We ran BLYP on Ga2Au in #225 and found that its elastic constant C33 is 56.5 GPa, its elastic constant C44 is 16.8 GPa and its elastic constant C66 is 16.8 GPa.

When Pt4Mo in #87 is calculated with DFT (PBEsol), the elastic constant C33 is 433.3 GPa, the elastic constant C44 is 162.2 GPa, the Drude plasma energy (mean over directions) is 4.044 eV, the Drude plasma energy (in the basal plane) is 4.042 eV, the Drude plasma energy (along c) is 4.049 eV and the resistivity times mean free path, ρλ (mean over directions) is 11.90 10⁻¹⁶ Ω m².